Calculated properties

* CoIBr (I212121, no. 24): a study of an altermagnet's splitting in HSE06 (with r2SCAN+U's k-mesh correction) (remark: from a coarse k-mesh) mean altermagnetic spin-splitting energy calculated with the HSE06 hybrid functional 0.077 eV
* GaAlV4O8 (I-4m2): HSE06 mean altermagnetic spin-splitting energy calculated with the HSE06 hybrid functional 0.111 eV